Simulation summary

Al2PNbO8 [Cmmm]; r2SCAN+D3(BJ); unit cell volume (24 atoms): 217.1 Å³; volume per atom: 9.044 Å³